ScInGaAlO6 [Cm] | MACE-MPA-0 (machine-learned potential) | unit cell volume 239.8 Å³ | number of atoms in the cell 20
NaCaTlSn [F-43m] | r2SCAN | cell volume V 442.9 Å³ | number of atoms in the cell 16
C18H12B2O4 [P2_12_12] | r2SCAN+rVV10 | unit cell volume 694.8 Å³ | number of formula units Z 2 | volume per atom 9.650 Å³
Li2Zr(PO4)2 [P-3] | r2SCAN | conventional cell volume (13 atoms) 156.3 Å³